Calculated properties

We ran PET-OMat-S (machine-learned potential) on rutile TiO2 (P42/mnm) and found that its conventional cell volume (6 atoms) is 64.21 Å³.